Y3Mg3ZnGa2 in P-62m was studied in DFT-r2SCAN, where its E_above_hull equals 0.0 meV per atom, its cohesive energy per atom equals 3.26 eV/atom, its density of states at the Fermi level equals 0.39 per eV per atom, its bare Sommerfeld coefficient equals 8.28 mJ/(mol K²) and its ρ_calc equals 4.48 g/cm³.
Within DFT-r2SCAN, ZrPdPt₄ in Cmcm, orthorhombic is found to have an E_above_hull of 11 meV per atom, a cohesive energy per atom of 6.18 eV/atom, a density of states at the Fermi level of 0.57 per eV per atom, a bare Sommerfeld coefficient of 8.10 mJ/(mol K²), a ρ_calc of 17.01 g/cm³ and a formation energy E_f calculated with spin–orbit coupling (SOC) of -0.730 eV/atom.
Within DFT-r2SCAN, HfTa₂Fe₉ in R3̄m, rhombohedral is found to have an E_above_hull of 37 meV per atom, a cohesive energy per atom of 5.43 eV/atom, a density of states at the Fermi level of 0.51 per eV per atom, a bare Sommerfeld coefficient of 14.5 mJ/(mol K²), a ρ_calc of 10.78 g/cm³ and a formation energy E_f calculated with spin–orbit coupling (SOC) of -0.074 eV/atom.
BaSr₂As in R3m, rhombohedral was studied in r2SCAN+rVV10, where its E_above_hull equals 77 meV per atom, its cohesive energy per atom equals 3.09 eV/atom, its density of states at the Fermi level equals 0.05 per eV per atom, its bare Sommerfeld coefficient equals 0.48 mJ/(mol K²) and its ρ_calc equals 3.30 g/cm³.
Ca2Ag7Al3 in P2/m was studied in DFT-r2SCAN, where its E_above_hull equals 1 meV per atom, its cohesive energy per atom equals 3.17 eV/atom, its density of states at the Fermi level equals 0.41 per eV per atom, its bare Sommerfeld coefficient equals 11.5 mJ/(mol K²) and its ρ_calc equals 6.40 g/cm³.
Within r2SCAN+rVV10, Sr₂GaBi₅ in I4mm, tetragonal is found to have an E_above_hull of 87 meV per atom, a cohesive energy per atom of 2.92 eV/atom, a density of states at the Fermi level of 0.52 per eV per atom, a bare Sommerfeld coefficient of 9.84 mJ/(mol K²), a ρ_calc of 8.64 g/cm³ and a formation energy E_f calculated with spin–orbit coupling (SOC) of -0.472 eV/atom.
Hf₈C₄N in R3̄m, rhombohedral was studied in DFT-r2SCAN, where its E_above_hull equals 50 meV per atom, its cohesive energy per atom equals 7.61 eV/atom, its density of states at the Fermi level equals 0.41 per eV per atom, its bare Sommerfeld coefficient equals 12.6 mJ/(mol K²), its ρ_calc equals 12.72 g/cm³ and its formation energy E_f calculated with spin–orbit coupling (SOC) equals -0.981 eV/atom.
Within DFT-r2SCAN, Y₂Ni₄ZnGa₃ in P4̄m2, tetragonal is found to have an E_above_hull of 30 meV per atom, a cohesive energy per atom of 4.23 eV/atom, a density of states at the Fermi level of 0.62 per eV per atom, a bare Sommerfeld coefficient of 14.7 mJ/(mol K²) and a ρ_calc of 7.16 g/cm³.
ZrPSe in Immm, orthorhombic was studied in DFT-r2SCAN, where its E_above_hull equals 26 meV per atom, its cohesive energy per atom equals 5.17 eV/atom, its density of states at the Fermi level equals 0.12 per eV per atom, its bare Sommerfeld coefficient equals 0.87 mJ/(mol K²) and its ρ_calc equals 5.74 g/cm³.
Within DFT-r2SCAN, Ti₂VRu₃ in P4/mmm, tetragonal is found to have an E_above_hull of 20 meV per atom, a cohesive energy per atom of 6.14 eV/atom, a density of states at the Fermi level of 0.38 per eV per atom, a bare Sommerfeld coefficient of 5.34 mJ/(mol K²) and a ρ_calc of 8.85 g/cm³.
Ni₉IrPt₂ in P4/mmm, tetragonal was studied in DFT-r2SCAN, where its E_above_hull equals 12 meV per atom, its cohesive energy per atom equals 5.08 eV/atom, its density of states at the Fermi level equals 1.20 per eV per atom, its bare Sommerfeld coefficient equals 34.1 mJ/(mol K²), its ρ_calc equals 13 g/cm³ and its formation energy E_f calculated with spin–orbit coupling (SOC) equals -0.052 eV/atom.
Rh₆Sn₄B in P6₃/mmc, hexagonal was studied in DFT-r2SCAN, where its E_above_hull equals 0.0 meV per atom, its cohesive energy per atom equals 5.22 eV/atom, its density of states at the Fermi level equals 0.22 per eV per atom, its bare Sommerfeld coefficient equals 5.6 mJ/(mol K²), its ρ_calc equals 9.76 g/cm³ and its formation energy E_f calculated with spin–orbit coupling (SOC) equals -0.501 eV/atom.
Within DFT-r2SCAN, Ti₂CrB₂ in P4/mbm, tetragonal is found to have an E_above_hull of 42 meV per atom, a cohesive energy per atom of 5.72 eV/atom, a density of states at the Fermi level of 0.41 per eV per atom, a bare Sommerfeld coefficient of 4.85 mJ/(mol K²) and a ρ_calc of 5.23 g/cm³.
Within DFT-r2SCAN, Zr₂ZnGa₃ in R3̄m, rhombohedral is found to have an E_above_hull of 53 meV per atom, a cohesive energy per atom of 4.12 eV/atom, a density of states at the Fermi level of 0.46 per eV per atom, a bare Sommerfeld coefficient of 6.48 mJ/(mol K²) and a ρ_calc of 7.52 g/cm³.
YSc₄Se₆ in Cmcm, orthorhombic was studied in DFT-r2SCAN, where its E_above_hull equals 31 meV per atom, its cohesive energy per atom equals 5.17 eV/atom, its density of states at the Fermi level equals 0.39 per eV per atom, its bare Sommerfeld coefficient equals 10.0 mJ/(mol K²) and its ρ_calc equals 5.08 g/cm³.
Ni₄Zn₃Ga₂ in C2/m, monoclinic was studied in DFT-r2SCAN, where its E_above_hull equals 44 meV per atom, its cohesive energy per atom equals 3.47 eV/atom, its density of states at the Fermi level equals 0.35 per eV per atom, its bare Sommerfeld coefficient equals 7.47 mJ/(mol K²) and its ρ_calc equals 8.77 g/cm³.
Within DFT-r2SCAN, HfTiNiRh in F4̄3m, cubic is found to have an E_above_hull of 118 meV per atom, a cohesive energy per atom of 5.84 eV/atom, a density of states at the Fermi level of 0.99 per eV per atom, a bare Sommerfeld coefficient of 9.36 mJ/(mol K²), a ρ_calc of 10.45 g/cm³ and a formation energy E_f calculated with spin–orbit coupling (SOC) of -0.565 eV/atom.
Within DFT-r2SCAN, Ag₆AuS₄ in Cm, monoclinic is found to have an E_above_hull of 58 meV per atom, a cohesive energy per atom of 3.02 eV/atom, a density of states at the Fermi level of 0.57 per eV per atom, a bare Sommerfeld coefficient of 14.9 mJ/(mol K²), a ρ_calc of 7.21 g/cm³ and a formation energy E_f calculated with spin–orbit coupling (SOC) of -0.068 eV/atom.
LaFe₂AsN in Cmcm, orthorhombic was studied in DFT-r2SCAN, where its E_above_hull equals 3 meV per atom, its cohesive energy per atom equals 4.98 eV/atom, its density of states at the Fermi level equals 0.31 per eV per atom, its bare Sommerfeld coefficient equals 3.65 mJ/(mol K²) and its ρ_calc equals 7.29 g/cm³.
HfTiSbP in P3̄m1, trigonal was studied in DFT-r2SCAN, where its E_above_hull equals 8 meV per atom, its cohesive energy per atom equals 5.30 eV/atom, its density of states at the Fermi level equals 0.29 per eV per atom, its bare Sommerfeld coefficient equals 2.72 mJ/(mol K²), its ρ_calc equals 8.16 g/cm³ and its formation energy E_f calculated with spin–orbit coupling (SOC) equals -1.053 eV/atom.
La₃RuTl in P6₃/m, hexagonal was studied in DFT-r2SCAN, where its E_above_hull equals 0.0 meV per atom, its cohesive energy per atom equals 4.50 eV/atom, its density of states at the Fermi level equals 0.37 per eV per atom, its bare Sommerfeld coefficient equals 4.30 mJ/(mol K²), its ρ_calc equals 7.90 g/cm³ and its formation energy E_f calculated with spin–orbit coupling (SOC) equals -0.483 eV/atom.
SrMg₅ in P6/mmm, hexagonal was studied in DFT-r2SCAN, where its E_above_hull equals 19 meV per atom, its cohesive energy per atom equals 1.78 eV/atom, its density of states at the Fermi level equals 0.53 per eV per atom, its bare Sommerfeld coefficient equals 7.44 mJ/(mol K²) and its ρ_calc equals 2.08 g/cm³.
Within r2SCAN+U, BaAgCu₂F₈ in I4̄, tetragonal is found to have an E_above_hull of 125 meV per atom, a density of states at the Fermi level of 0.35 per eV per atom, a bare Sommerfeld coefficient of 10.0 mJ/(mol K²) and a ρ_calc of 5.42 g/cm³.
Within DFT-r2SCAN, Y₃IrS₂ in I4/mmm, tetragonal is found to have an E_above_hull of 55 meV per atom, a cohesive energy per atom of 5.99 eV/atom, a density of states at the Fermi level of 0.63 per eV per atom, a bare Sommerfeld coefficient of 8.94 mJ/(mol K²), a ρ_calc of 6.48 g/cm³ and a formation energy E_f calculated with spin–orbit coupling (SOC) of -1.743 eV/atom.